[DFT (PBEsol)] NaInO (F-43m): volume of the conventional unit cell (Z = 4) = 216.3 Å³, volume per atom = 18.02 Å³
[MACE-MPA-0 (machine-learned potential)] HfTa2C3 (P-3m1): volume of the conventional unit cell (Z = 1) = 69.17 Å³
[DFT (PBEsol)] orthorhombic ZnSiN2 (Pna21): volume of the conventional unit cell (Z = 4) = 164.5 Å³, volume per atom = 10.28 Å³
[rev-vdW-DF2] Sb3GaSe4Te2 (#8): volume of the conventional unit cell (Z = 2) = 557.0 Å³
[r2SCAN meta-GGA] GaPd9Sb2 (#123): volume of the conventional unit cell = 188.4 Å³, number of atoms in the cell = 12, volume per atom = 15.70 Å³
[r²SCAN+D3(BJ)-ATM] CuLuOTe (#129): volume of the conventional unit cell = 141.7 Å³, number of formula units Z = 2
[r2SCAN meta-GGA] Al24Pt9Y4 (#12): volume of the conventional unit cell (Z = 2) = 1251 Å³
[DFT (PBEsol)] Ta2Se8I (#97): volume of the conventional unit cell (Z = 4) = 1155 Å³
[r2SCAN meta-GGA] YCsSe2 (#160): volume of the conventional unit cell (hexagonal axes) = 392.6 Å³, number of formula units Z = 3, volume per atom = 32.72 Å³
[PET-MAD-S 1.6+D3(BJ) (machine-learned potential)] Bi4Sb2Se3 (#164): volume of the conventional unit cell (9 atoms) = 266.4 Å³, volume per atom = 29.60 Å³
[HSE06 hybrid DFT] TaNbRu (Fmm2): volume of the conventional unit cell = 196.4 Å³, number of atoms in the cell = 12, volume per atom = 16.36 Å³
[r2SCAN meta-GGA] Cu2Ba3O5 (#123): volume of the conventional unit cell (Z = 1) = 163.7 Å³